Simulation summary

## AuScO2 (R-3m, rhombohedral), temperature: 300, mass of: Au, mass: 63.5
Boltzmann equation in r2SCAN, with Au's mass set to 63.5 results
directionally averaged κL at 300 K from the r2SCAN phonon BTE with one element's mass altered: 20.79 W m-1 K-1
r2SCAN Boltzmann-transport lattice thermal conductivity κl along the best-conducting direction at 300 K after mass substitution on one element: 29.65 W m-1 K-1
lattice thermal conductivity along the least conductive direction at 300 K (BTE, r2SCAN, one element's atomic mass modified): 16.37 W m-1 K-1
ratio of maximum to minimum directional lattice thermal conductivity at 300 K from the Boltzmann transport equation with r2SCAN and an altered atomic mass for one element: 1.81
mean phonon thermal conductivity of the isotopically pure crystal at 300 K from the Boltzmann transport equation in r2SCAN, with the mass of one element altered: 20.80 W m-1 K-1
mean phonon Γ/ω at 300 K (r2SCAN BTE, atomic mass of one species altered): 1.51 %

## Cu2ZnSiSe4 (I-4), temperature: 300, mass of: Si, mass: 72.6
Boltzmann equation in r2SCAN, with Si's mass set to 72.6 results
directionally averaged κL at 300 K from the r2SCAN phonon BTE with one element's mass altered: 5.41 W m-1 K-1
r2SCAN Boltzmann-transport lattice thermal conductivity κl along the best-conducting direction at 300 K after mass substitution on one element: 5.57 W m-1 K-1
lattice thermal conductivity along the least conductive direction at 300 K (BTE, r2SCAN, one element's atomic mass modified): 5.33 W m-1 K-1
ratio of maximum to minimum directional lattice thermal conductivity at 300 K from the Boltzmann transport equation with r2SCAN and an altered atomic mass for one element: 1.05
mean phonon thermal conductivity of the isotopically pure crystal at 300 K from the Boltzmann transport equation in r2SCAN, with the mass of one element altered: 5.45 W m-1 K-1
mean phonon Γ/ω at 300 K (r2SCAN BTE, atomic mass of one species altered): 2.33 %

## LiAgO (I4/mmm, tetragonal), temperature: 300, mass of: Ag, mass: 27.0
Boltzmann equation in r2SCAN, with Ag's mass set to 27 results
directionally averaged κL at 300 K from the r2SCAN phonon BTE with one element's mass altered: 6.51 W m-1 K-1
r2SCAN Boltzmann-transport lattice thermal conductivity κl along the best-conducting direction at 300 K after mass substitution on one element: 6.63 W m-1 K-1
lattice thermal conductivity along the least conductive direction at 300 K (BTE, r2SCAN, one element's atomic mass modified): 6.46 W m-1 K-1
ratio of maximum to minimum directional lattice thermal conductivity at 300 K from the Boltzmann transport equation with r2SCAN and an altered atomic mass for one element: 1.03
mean phonon thermal conductivity of the isotopically pure crystal at 300 K from the Boltzmann transport equation in r2SCAN, with the mass of one element altered: 6.55 W m-1 K-1
mean phonon Γ/ω at 300 K (r2SCAN BTE, atomic mass of one species altered): 3.21 %

## ABW-type CsAlSiO4, temperature: 300, mass of: Cs, mass: 39.0
Boltzmann equation in r2SCAN, with Cs's mass set to 39 results
directionally averaged κL at 300 K from the r2SCAN phonon BTE with one element's mass altered: 2.15 W m-1 K-1
r2SCAN Boltzmann-transport lattice thermal conductivity κl along the best-conducting direction at 300 K after mass substitution on one element: 2.74 W m-1 K-1
lattice thermal conductivity along the least conductive direction at 300 K (BTE, r2SCAN, one element's atomic mass modified): 1.07 W m-1 K-1
ratio of maximum to minimum directional lattice thermal conductivity at 300 K from the Boltzmann transport equation with r2SCAN and an altered atomic mass for one element: 2.57
mean phonon thermal conductivity of the isotopically pure crystal at 300 K from the Boltzmann transport equation in r2SCAN, with the mass of one element altered: 2.16 W m-1 K-1
mean phonon Γ/ω at 300 K (r2SCAN BTE, atomic mass of one species altered): 4.64 %

## B20 RuSi, temperature: 300, mass of: Si, mass: 72.6
Boltzmann equation in r2SCAN, with Si's mass set to 72.6 results
directionally averaged κL at 300 K from the r2SCAN phonon BTE with one element's mass altered: 11.23 W m-1 K-1
r2SCAN Boltzmann-transport lattice thermal conductivity κl along the best-conducting direction at 300 K after mass substitution on one element: 11.23 W m-1 K-1
lattice thermal conductivity along the least conductive direction at 300 K (BTE, r2SCAN, one element's atomic mass modified): 11.23 W m-1 K-1
ratio of maximum to minimum directional lattice thermal conductivity at 300 K from the Boltzmann transport equation with r2SCAN and an altered atomic mass for one element: 1.00
mean phonon thermal conductivity of the isotopically pure crystal at 300 K from the Boltzmann transport equation in r2SCAN, with the mass of one element altered: 11.73 W m-1 K-1
mean phonon Γ/ω at 300 K (r2SCAN BTE, atomic mass of one species altered): 0.54 %

## La2SiP (Cmcm, orthorhombic), temperature: 300, mass of: La, mass: 30.0
Boltzmann equation in r2SCAN, with La's mass set to 30 results
remark: without scattering by electrons; metallic, and in good metals electrons carry most of the heat; the lattice part leaves out scattering by electrons, so may be too high
directionally averaged κL at 300 K from the r2SCAN phonon BTE with one element's mass altered: 18.03 W m-1 K-1
r2SCAN Boltzmann-transport lattice thermal conductivity κl along the best-conducting direction at 300 K after mass substitution on one element: 24.29 W m-1 K-1
lattice thermal conductivity along the least conductive direction at 300 K (BTE, r2SCAN, one element's atomic mass modified): 6.03 W m-1 K-1
ratio of maximum to minimum directional lattice thermal conductivity at 300 K from the Boltzmann transport equation with r2SCAN and an altered atomic mass for one element: 4.03
mean phonon thermal conductivity of the isotopically pure crystal at 300 K from the Boltzmann transport equation in r2SCAN, with the mass of one element altered: 18.16 W m-1 K-1
r2SCAN phonon thermal conductivity in the a direction at 300 K from Boltzmann transport theory with one element's mass artificially altered: 24.29 W m-1 K-1